Crystal; Space group; Theory; Result
BaLaZnNbO₆; P1; DFT (r2SCAN); "NLO coefficient d_powder 2.98 pm/V; maximum SHG coefficient d for parallel pump and harmonic polarizations 4.94 pm/V; Miller coefficient 0.053 pm/V"
Mg₂Cd₂TeSe₃; Cm; hybrid DFT (HSE06); computed E_gap 1.99 eV